Task: estimate the GGA-PBEsol result for Ga1 In3 Se2 Y4 (Pm).
Answer: atomic volume 24.0 Å³ per atom

Task: estimate the r²SCAN+rVV10 result for Ba2 S5 Sc1 Y1 (Cmc21).
Answer: atomic volume 26.0 Å³ per atom